We ran r2SCAN meta-GGA on rhabdophane-type samarium phosphate (P6422) and found that its NN P–O separation is 1.54 Å and its NN Sm–O separation is 2.38 Å.
When KYSe2O6 (Pnma) is calculated with r2SCAN meta-GGA, the NN Se–O separation is 1.69 Å, the NN Y–O separation is 2.23 Å and the NN K–O separation is 2.81 Å.
We ran r2SCAN meta-GGA on SrCuIn3 intermetallic (I4mm) and found that its NN Cu–In separation is 2.57 Å and its NN Sr–In separation is 3.46 Å.
We ran r2SCAN+U on the rubidium copper gallium fluoride RbCuGaF6 (C2) and found that its NN Ga–F separation is 1.85 Å, its NN Cu–F separation is 1.93 Å and its NN Rb–F separation is 2.79 Å.
We ran r2SCAN meta-GGA on the silver gold antimonide AgAu5Sb6 (C2/m) and found that its NN Au–Sb separation is 2.77 Å and its NN Ag–Sb separation is 2.90 Å.
We ran r2SCAN meta-GGA on Ra2CdRuO6 (Fm-3m) and found that its NN Ru–O separation is 1.92 Å, its NN Cd–O separation is 2.27 Å and its NN Ra–O separation is 2.97 Å.
We ran r2SCAN+rVV10 on RuHg3O2F6 (P-3m1) and found that its NN Ru–F separation is 1.93 Å and its NN Hg–O separation is 2.06 Å.
We ran r2SCAN+rVV10 on C10H9I3N2 (P-1) and found that its NN C–H separation is 1.08 Å, its NN H–N separation is 1.10 Å, its NN C–N separation is 1.34 Å, its nearest-neighbour spacing d(C–C) is 1.38 Å and its nearest-neighbour spacing d(I–I) is 2.95 Å.
When Tl2YNpO8 (Cmmm) is calculated with r2SCAN meta-GGA, the NN Np–O separation is 1.97 Å, the NN Tl–O separation is 2.18 Å and the NN Y–O separation is 2.18 Å.
We ran r2SCAN meta-GGA on the niobium nickel germanide Nb4NiGe (P4/mcc) and found that its nearest-neighbour spacing d(Ge–Ge) is 2.50 Å, its nearest-neighbour spacing d(Ni–Ni) is 2.50 Å and its NN Nb–Ni separation is 2.61 Å.
When Mn3O4F2 (P-1) is calculated with r2SCAN+U, the NN Mn–O separation is 1.81 Å and the NN Mn–F separation is 1.96 Å.
When CaAcAsH2 (Cmcm) is calculated with r2SCAN meta-GGA, the NN Ca–H separation is 2.30 Å, the NN Ac–H separation is 2.58 Å and the NN Ca–As separation is 2.95 Å.
When Cu3Ag (C2/m) is calculated with r2SCAN meta-GGA, the nearest-neighbour spacing d(Cu–Cu) is 2.48 Å and the NN Cu–Ag separation is 2.65 Å.
We ran r2SCAN meta-GGA on LaRhGa6 intermetallic (P4/mmm) and found that its nearest-neighbour spacing d(Ga–Ga) is 2.43 Å, its NN Rh–Ga separation is 2.54 Å and its NN La–Ga separation is 3.28 Å.
When (NH4)3Zr2(SO4)F9·2H2O (C2/m) is calculated with r2SCAN+rVV10, the NN H–O separation is 0.98 Å, the NN N–H separation is 1.02 Å, the NN S–O separation is 1.48 Å, the NN H–F separation is 1.79 Å and the NN Zr–F separation is 1.97 Å.
We ran r2SCAN meta-GGA on In2AgCuPd2Zr2 (P-4m2) and found that its NN Zr–Cu separation is 2.81 Å, its NN Zr–Pd separation is 2.81 Å, its NN Pd–In separation is 2.83 Å and its NN Ag–In separation is 2.87 Å.
We ran r2SCAN meta-GGA on Nb2Ba3O5S2 (I4/mmm) and found that its NN Nb–O separation is 2.00 Å, its NN Nb–S separation is 2.58 Å and its NN Ba–O separation is 2.90 Å.
When the lithium cobalt titanium oxide Li4CoTiO6 (C2) is calculated with r2SCAN+U, the NN Co–O separation is 1.88 Å, the NN Ti–O separation is 1.95 Å and the NN Li–O separation is 1.99 Å.
We ran r2SCAN meta-GGA on PaNaOS2 (Cmcm) and found that its NN Pa–O separation is 2.14 Å and its NN Na–S separation is 2.75 Å.
When the barium silver tin selenide BaAgSn2Se6 (C2/c) is calculated with r2SCAN+rVV10, the NN Sn–Se separation is 2.53 Å, the NN Ag–Se separation is 2.54 Å and the NN Ba–Se separation is 3.38 Å.
When the cobalt chromium germanide Co2CrGe (Fm-3m) is calculated with r2SCAN meta-GGA, the NN Co–Cr separation is 2.46 Å and the NN Co–Ge separation is 2.46 Å.
When Ni3Cu4Zn2 intermetallic (C2/m) is calculated with r2SCAN meta-GGA, the nearest-neighbour spacing d(Cu–Cu) is 2.47 Å, the NN Ni–Cu separation is 2.50 Å, the nearest-neighbour spacing d(Ni–Ni) is 2.50 Å, the NN Ni–Zn separation is 2.50 Å and the NN Cu–Zn separation is 2.52 Å.
We ran r2SCAN meta-GGA on Sr5Pd2In (I4/mcm) and found that its nearest-neighbour spacing d(Pd–Pd) is 2.82 Å, its NN Sr–Pd separation is 3.23 Å and its NN Sr–In separation is 3.57 Å.
We ran r2SCAN meta-GGA on AuZnIn2 intermetallic (Amm2) and found that its NN Au–Zn separation is 2.64 Å, its NN Zn–In separation is 2.72 Å and its NN Au–In separation is 2.80 Å.